r²SCAN run on Rb2NaRhH6 (P-3m1) finished: heat capacity Cv at 50 K = 56 J/(mol K), heat capacity Cv at 100 K = 84 J/(mol K), heat capacity Cv at 200 K = 112 J/(mol K), heat capacity Cv at 298 K = 138 J/(mol K), heat capacity Cv at 600 K = 192 J/(mol K), heat capacity Cv at 1000 K = 222 J/(mol K)
r²SCAN run on Cl3 La4 N1 S3 (P6₃mc) finished: heat capacity Cv at 50 K = 87 J/(mol K), heat capacity Cv at 100 K = 172 J/(mol K), heat capacity Cv at 200 K = 234 J/(mol K), heat capacity Cv at 298 K = 254 J/(mol K), heat capacity Cv at 600 K = 268 J/(mol K), heat capacity Cv at 1000 K = 273 J/(mol K)